Calculated properties

With DFT (r2SCAN), we obtain for FeRh4Ir4 [I4/mmm] a unit-cell volume of 247.9 Å³, a number of atoms in the cell of 18 and a volume per atom of 13.77 Å³.
Calculations on orthorhombic LaNi2AsN [Cmcm] with DFT (r2SCAN) yield a unit cell volume (20 atoms) of 291.4 Å³.
Calculations on V7S8 [P-1] with DFT (r2SCAN) yield a unit-cell volume of 738.5 Å³ and a number of formula units Z of 3.
With rVV10, we obtain for triclinic C18H10Cl2O2S2 [P-1] a unit cell volume (34 atoms) of 372.3 Å³ and a volume per atom of 10.95 Å³.
Calculations on B20 nickel monosilicide with DFT-PBE yield a cell volume V (Z = 4) of 92.30 Å³.
Calculations on Ba2SnO4 [I4/mmm] with DFT-PBE yield a unit-cell volume (14 atoms) of 239.8 Å³.
Calculations on CoCu2Al3 [Fmm2] with SCAN yield a unit cell volume (Z = 4) of 315.7 Å³.
With SevenNet-l3i5 (machine-learned potential), we obtain for monoclinic NiCo2CuSn4 [C2/m] a cell volume V (16 atoms) of 283.8 Å³.